HSEsol run on WRu2Zn in Fm-3m finished: unit cell volume (Z = 4) = 218.2 Å³